Computed values

* rhombohedral TiVGe$_2$ (R$\bar{3}$m): r2SCAN unit-cell volume (hexagonal axes, Z = 3) 196.8 Å³, volume per atom 16.40 Å³
* monoclinic Ge$_6$SSe$_3$Te$_2$ (C2/m): LDA conventional cell volume (24 atoms) 530.1 Å³
* CsCl-type CoAl: SevenNet-0 (machine-learned potential) cell volume V 23.27 Å³, number of formula units Z 1
* monoclinic NbMoTe$_3$ (P2$_1$/m): PBE unit cell volume (Z = 2) 239.6 Å³
* rhombohedral PbSb$_2$Te$_4$ (R$\bar{3}$m): LDA unit cell volume (hexagonal axes, 21 atoms) 660.0 Å³
* trigonal Pb$_2$S (P$\bar{3}$m1): r2SCAN+rVV10 unit-cell volume 81.06 Å³, number of atoms in the cell 3, volume per atom 27.02 Å³
* SrFe2P4 (I4/mmm): PBE unit cell volume 236.5 Å³, number of atoms in the cell 14
* tetragonal HfTaZnGa (I$\bar{4}$m2): PBEsol conventional cell volume 132.0 Å³, number of formula units Z 2
* YScGa2N4 (R-3m): PBEsol volume of the unit cell (hexagonal axes, Z = 6) 531.8 Å³, volume per atom 11.08 Å³
* hexagonal PbSiC$_2$ (P$\bar{6}$m2): rev-vdW-DF2 unit cell volume (4 atoms) 73.03 Å³, volume per atom 18.26 Å³
* hcp Cd (P63/mmc): r2SCAN conventional cell volume 44.24 Å³, number of atoms in the cell 2, volume per atom 22.12 Å³
* CsCl-type MgRh: r2SCAN unit cell volume (Z = 1) 29.52 Å³
* monoclinic Ge$_6$S$_5$Se (P2/m): r2SCAN unit cell volume (12 atoms) 240.0 Å³
* open-framework Si (Si24) (Cmcm): spline MEAM (force field) unit-cell volume (24 atoms) 504.3 Å³, volume per atom 21.01 Å³
* tetragonal Ta$_3$W$_4$Mo (P4/mmm): PET-OMAD-S (machine-learned potential) cell volume V (Z = 1) 130.2 Å³
* orthorhombic Sr$_4$BiMoH$_4$ (Cmmm): BEEF-vdW volume of the conventional unit cell (20 atoms) 484.5 Å³, volume per atom 24.23 Å³
* orthorhombic Ru$_3$Ti (Immm): PBE unit cell volume (Z = 2) 114.6 Å³
* orthorhombic Fe$_3$Co$_2$ (Fmmm): r2SCAN unit-cell volume 228.1 Å³, number of formula units Z 4
* cubic Ni$_{21}$Ga$_2$B$_6$ (Fm$\bar{3}$m): r2SCAN conventional cell volume 1115 Å³, number of atoms in the cell 116
* monoclinic WMoSe$_4$ (C2/m): PET-OMAD-S+D3(BJ) (machine-learned potential) cell volume 449.9 Å³, number of formula units Z 4
* tetragonal Mg$_4$Sc$_5$Ni (P4/mmm): vdW-DF-C09 unit cell volume (Z = 1) 212.2 Å³
* Cs2CdSe2O6 (R-3m): SevenNet-0+D3(BJ) (machine-learned potential) cell volume (hexagonal axes, 33 atoms) 622.1 Å³
* cubic NbCoRhGa (F$\bar{4}$3m): r2SCAN unit cell volume 226.9 Å³, number of formula units Z 4
* orthorhombic In$_2$Al$_2$NAs$_3$ (Amm2): r2SCAN unit-cell volume 348.2 Å³, number of formula units Z 2